| Crystal | Functional | Interface energy E_int [J/m²] |
|---|---|---|
| PtSb/BAs(001) interface | r²SCAN | 0.48 |
| RhGa on β-Ga2O3(100) | r²SCAN | 0.73 |
| V3Ge/BP(110) interface | r²SCAN | 1.21 |
| ZrZn/AlN(0001) interface | r²SCAN | 1.78 |
| NiSi/Si(100) interface, with interfacial Pd | r²SCAN | 1.08 |
| EuSi2/AlGaSb2(110) interface | r²SCAN | 0.132 |
| CoSi2/Si(100) interface, with interfacial Pt | r²SCAN | 0.79 |
| Pt3Ga/diamond(100) interface | r²SCAN | 3.98 |
| LaSn3/SiGe(110) interface | r²SCAN | 0.52 |
| Nb3Rh/GaAs(110) interface | r²SCAN | 0.69 |
| Tl on AlAs(001) | r²SCAN | 0.814 |
| PdAs2/diamond(100) interface | r²SCAN | 4.15 |
| PtIn2/GaAs(110) interface | r²SCAN | 0.93 |
| Au5Sn on c-BN(001) | r²SCAN | 4.48 |
| WC/β-Ga2O3(-201) interface | r²SCAN | 0.45 |
| Ir2Si/AlGaN2(000-1) interface | r²SCAN | 1.87 |
| TiAl/GaAs(110) interface | r²SCAN | 0.02 |
| La5Si3/Ge(111) interface | r²SCAN | -0.640 |
| PdCu3/O-terminated diamond(110) interface | r²SCAN | 2.02 |
| HfNi2Ga/Ga2AsSb(001) interface | r²SCAN | 0.61 |
| YPt3/BP(110) interface | r²SCAN | 1.31 |
| YGe/GaN(0001) interface | r²SCAN | 1.04 |
| Y on CdZnTe2(001) | r²SCAN | -2.21 |
| YC2/Cd2SeTe(001) interface | r²SCAN | -1.26 |
| PtGa2 on Ge(001) | r²SCAN | 0.80 |
| NbNi3/c-BN(110) interface | r²SCAN | 3.73 |
| GdSi on ZnS(110) | r²SCAN | -1.88 |
| GdB2/AlN(10-10) interface | r²SCAN | 1.81 |
| Li/AlGaAs2(001) interface | r²SCAN | -2.17 |
| YRh on c-BN(110) | r²SCAN | 2.55 |
| Pd2Si/InGaAs2(001) interface | r²SCAN | 0.969 |
| La/6H-SiC(0001) interface | r²SCAN | 0.45 |